Simulation summary

r²SCAN predicts that the (11-1) surface of CaNbF7 [P21/m] (ending in F over 3 F) has a height of occupied surface states above the valence-band maximum (VBM) of 0.26 eV and a direction-averaged surface stress (tensile positive) of 1.1 N/m.
optB88-vdW gives Ta$_2$BiInO$_8$ [P$\bar{1}$] ((001)-plane biaxial strain: +1.6%, cell clamped out of plane) a calculated minimum direct band gap of 3.174 eV.
r²SCAN+rVV10 with HSE06 band edges gives F$_\text{Se}$ in ordered Hg$_{0.25}$Cd$_{0.75}$Se [Pmn2$_1$] (Wyckoff position 4b at (0.25, 0.67, 0.63), most favourable chemical potential limit for the defect) a formation energy in the +1 charge state with the Fermi level at the valence band maximum of 0.17 eV, a formation energy in the 0 charge state with the Fermi level at the valence band maximum of 1.30 eV and a formation energy in the -1 charge state with the Fermi level at the valence band maximum of 2.44 eV.
r²SCAN + spin-orbit coupling gives CuCd2GaTe4 [I-42m] (remark: The undoped crystal's own electrons and holes change the coefficient by 10 μV/K or more up to 10¹⁹ per cm³ at 900 K, and the second set's often at heavier doping and lower temperature too. Those values hang on the gap, and on giving electrons and holes the same relaxation time. r2SCAN usually makes a gap too narrow. HSE06 gives these bands a gap of 1.09 eV) a Seebeck coefficient S (undoped, DOS scattering, 600 K) of -505 μV/K and a Seebeck coefficient S (undoped, DOS scattering, 900 K) of -334 μV/K.
r²SCAN+rVV10 gives ordered Ge$_{0.5}$Si$_{0.5}$O$_2$ [Cmmm] (temperature: 300) a r2SCAN BTE lattice thermal conductivity along c at 300 K of 71.96 W/mK.
r²SCAN gives Hf6P2S [C2/m] a volume-normalised absorption cross-section of a small spherical particle in water over 400–700 nm of 15 μm²/μm³ and a volume-normalised absorption cross-section of a small spherical particle in water over 700–1350 nm of 4.7 μm²/μm³.
HSE predicts that interstitial N in amorphous Sc2O3 (remark: this method failed its lab check; a learned potential made the glass; often metastable) has a standard deviation of the (0/-2) trap level above E$_V$ among sites of 0.08 eV.
r²SCAN+rVV10 predicts that In$_2$Ni$_4$Ti$_3$ZrSb$_2$ [C2] (remark: doubtful) has a conduction-band effective mass of 0.68 m_0.
r²SCAN gives Cu5Zn2 [C2/c] an avg. Bader charge (Cu) of -0.08 e and an avg. Bader charge (Zn) of 0.19 e.
r²SCAN+U gives AlFeMgO$_4$ [Imma] an energy above the convex hull of 31 meV atom⁻¹ and a calculated density of 4.10 g/cm3.
r²SCAN gives CrGe [P213] a volume of 15 Å³ per atom.
r²SCAN+U shifted to the HSE06 gap predicts that FeRaF$_6$ [C2/m] has a refractive index at 589 nm in a direction 33° from the a axis of 1.83, a n(589 nm) at 46° from c of 1.86 and a n$_b$(589 nm) of 1.88.
r²SCAN+rVV10 with HSE06 band edges gives Sn on Bi's site in La4Bi2S9 [Pnma] (site 4c at 0.43 0.25 0.44, in the growth that favours it most) a formation energy in the +1 charge state with the Fermi level at the valence band maximum of 0.10 eV, a formation energy in the 0 charge state with the Fermi level at the valence band maximum of 0.88 eV and a formation energy in the -1 charge state with the Fermi level at the valence band maximum of 1.67 eV.
r²SCAN + spin-orbit coupling predicts that holes in Mo$_2$La$_2$O$_9$ [P1] (remark: The holes are so heavy that they may hop rather than move in bands, which the calculation assumes) has a S at carrier concentration 1e+18 cm⁻³ and T = 900 K of 818 μV/K, a S at carrier concentration 1e+19 cm⁻³ and T = 900 K of 619 μV/K, a S at carrier concentration 1e+20 cm⁻³ and T = 900 K of 421 μV/K and a S at carrier concentration 1e+21 cm⁻³ and T = 900 K of 221 μV/K.
MS0 gives Sn$_\text{Bi}$ in a sheet of BiSb$_3$S$_3$Te$_3$ (1 out of 4) a vacuum work function of 5.0 eV.
GGA-PBEsol predicts that ordered Ge$_{0.125}$Si$_{0.875}$ [Cm] (+0.8% isotropic strain within the (010) plane) has a volume of 21 Å³ per atom.
GGA-PBEsol predicts that tiemannite (HgSe) (+1% isotropic strain within the (110) plane) has an energy difference ΔE with respect to the unstrained lattice of 1.297 meV atom⁻¹ and a mean in-plane stress (negative in compression) of 0.736 GPa.
r²SCAN predicts that CoRhGaAl [F-43m] has a reflectivity (450 nm) of 45 %, a reflectivity (550 nm) of 50 %, a reflectivity (633 nm) of 56 % and a reflectivity (650 nm) of 58 %.
HSE gives Y$_2$Si$_3$O$_3$N$_4$ melilite an ε$_{inf}$ of 4.01, an index of refraction of 2.00, a double refraction of 0.005, a reflectivity below the band gap of 0.112 and an optical polarizability of 16.9 Å³ per formula unit.
HSE06 + spin-orbit coupling predicts that ordered Cd$_{0.75}$Zn$_{0.25}$O [P$\bar{4}$3m] has a carrier concentration n = p in the undoped material at 900 K of 4.4e+16 cm^-3.
r²SCAN+U predicts that MgMn3O7 [R-3] (at 300 K) has a median free path ℓ of the phonons that carry heat of 150 nm, a thermal-conductivity-weighted median phonon group velocity of 4.7 km s⁻¹ and a median relaxation time of heat-carrying phonons of 28 ps.
r²SCAN + spin-orbit coupling gives holes in half-Heusler RuTaSb (remark: The undoped crystal's own electrons and holes change the coefficient by 10 μV/K or more up to 10¹⁹ per cm³ at 900 K, and the second set's often at heavier doping and lower temperature too. Those values hang on the gap, and on giving electrons and holes the same relaxation time. HSE06 gives these bands a gap of 1.27 eV) a peak thermoelectric power factor per relaxation time at 300 K of 23 ×10¹⁰ W/(m K² s), a peak thermoelectric power factor per relaxation time at 600 K of 71 ×10¹⁰ W/(m K² s) and a peak thermoelectric power factor per relaxation time at 900 K of 120 ×10¹⁰ W/(m K² s).
r²SCAN+rVV10 gives the (101) surface of Na4HgTe2 [P4/mmm] a surface formation energy of 0.3 J m⁻².
r²SCAN+rVV10 predicts that the Mo$_x$W$_{1-x}$S$_2$ (x = 0.25)/WTe$_2$ vdW heterojunction has a binding energy E$_b$ of 17.7 meV/Å^2, a separation between the two sheets of 3.66 Å and an interface dipole Δ of 0.0898 eV.
r²SCAN+rVV10 predicts that SiPF [P3m1] has a formation enthalpy of -1.4 eV per atom.
G₀W₀@r²SCAN, before the exciton predicts that Te3SeO8 [P-1] has a calculated G0W0 band gap without excitonic effects of 4.43 eV.
r²SCAN+rVV10 predicts that Mg$_3$Rb$_2$GeP$_4$ [C222] has an unsigned quadrupole coupling constant (QCC) of Ge of 5.68 MHz, a highest ν$_{NQR}$(Ge) of 0.947 MHz, an electric field gradient (EFG) V$_{zz}$ at phosphorus nuclei of 8.93 ×10²¹ V/m² and an EFG asymmetry (P) of 0.24.
r²SCAN gives HoSr$_2$SbO$_6$ [P2$_1$/c] an rms atomic displacement of strontium per Cartesian direction at 298 K of 0.085 Å, an rms atomic displacement of holmium per Cartesian direction at 298 K of 0.059 Å, an rms atomic displacement of antimony per Cartesian direction at 298 K of 0.051 Å and an rms atomic displacement of oxygen per Cartesian direction at 298 K of 0.089 Å.
r²SCAN gives TiHfCN [R3m] a Hf 5d projected DOS at the Fermi level (states/eV per Hf atom) of 0.27, a Ti 3d projected DOS at the Fermi level (states/eV per Ti atom) of 0.68, a C 2p projected DOS at the Fermi level (states/eV per C atom) of 0.099 and a N 2p projected DOS at the Fermi level (states/eV per N atom) of 0.12.
r²SCAN+rVV10 predicts that Sn$_3$Y$_8$GeTe$_4$ [R$\bar{3}$m] has a volume-normalised absorption cross-section of a small spherical particle in water over 400–700 nm of 15 μm²/μm³ and a volume-normalised absorption cross-section of a small spherical particle in water over 700–1350 nm of 6.0 μm²/μm³.
r²SCAN predicts that ReCa$_2$LiN$_4$ [P2$_1$/m] has an energy above the convex hull of 0.0 meV atom⁻¹, an E$_{coh}$ per atom of 5.10 eV per atom, a calculated density of 5.16 g/cm3 and a formation energy E$_f$ calculated with spin–orbit coupling (SOC) of -1.037 eV per atom.
r²SCAN+DMFT at 600 K with a fixed double counting predicts that V$_2$NbS [I$\bar{4}$2m] (double counting: fixed, bands: r2scan, kelvin: 600) (remark: with mostly assumed scattering) has a κ$_e$(600 K) from paramagnetic DMFT of 12.5 W/mK.